Calculated properties

We ran r²SCAN+rVV10 on InMnAg<sub>2</sub>Se<sub>4</sub> in I-4, no. 82 and found that its highest phonon frequency ω<sub>max</sub> is 243 cm⁻¹, its average phonon wavenumber is 127 cm⁻¹, its Debye characteristic temperature from the first moment of the phonon spectrum is 244 K, its widest gap in the phonon density of states is 23 cm⁻¹, its ZPVE is 23.6 meV per atom and its specific heat capacity at constant volume c<sub>V</sub> (T = 298 K) is 0.273 kJ/(kg K). When Ca<sub>3</sub>C<sub>3</sub>Se in P-6m2, no. 187 is calculated with r2SCAN meta-GGA, the highest phonon frequency ω<sub>max</sub> is 1778 cm⁻¹, the zone-center wavenumber ν<sub>LO</sub> of the highest longitudinal mode is 1778 cm⁻¹, the average phonon wavenumber is 356 cm⁻¹, the Debye characteristic temperature from the first moment of the phonon spectrum is 683 K, the widest gap in the phonon density of states is 499 cm⁻¹ and the ZPVE is 66.3 meV per atom. We ran r2SCAN meta-GGA on GaSr<sub>2</sub>GeN in P2<sub>1</sub>/m, no. 11 (remark: may be too low, without LO-TO splitting) and found that its highest phonon frequency ω<sub>max</sub> is 651 cm⁻¹. We ran r²SCAN+U on Mn<sub>2</sub>Sr<sub>2</sub>O<sub>5</sub> in Pbam, no. 55 and found that its highest phonon frequency ω<sub>max</sub> is 734 cm⁻¹, its zone-center wavenumber ν<sub>LO</sub> of the highest longitudinal mode is 732 cm⁻¹, its average phonon wavenumber is 312 cm⁻¹, its Debye characteristic temperature from the first moment of the phonon spectrum is 599 K, its widest gap in the phonon density of states is 16 cm⁻¹ and its ZPVE is 58.1 meV per atom.